Calculated properties

(10-10)-oriented Ag3Pd surface (space group P6_3/mmc, No. 194), thickness t = 9.8 Å / HISS / vacuum work function: 4.4 eV
AuZn5 (space group P-62m), (10-10) surface, 8.2 Å film / GGA-PBEsol / vacuum work function: 4.0 eV
(1 0 -2)-oriented Au2Ag3 surface (space group P-1, No. 2) / r²SCAN / vacuum work function: 4.7 eV
(1 0 1)-oriented Rh2EuP2 surface (space group I4/mmm, No. 139), terminated by half a plane of Eu, with Rh beneath / r²SCAN / vacuum work function: 3.2 eV
Ta4MoAs4 (space group I4/m), (210) surface / r²SCAN / vacuum work function: 3.9 eV
LaCoAl4 (space group Pmma), (101) surface, ending in half a plane of Al over La / r²SCAN / vacuum work function: 3.4 eV
(0 0 1)-oriented Zr2GaSiTe2 surface (space group P-4m2, No. 115) / r²SCAN / vacuum work function: 4.9 eV
(2 1 0)-oriented rock-salt indium antimonide surface / r2SCAN+rVV10 / vacuum work function: 4.4 eV; vs experimental value: InSb (F-43m): work function = 4.77 eV (300 K, photoelectric emission)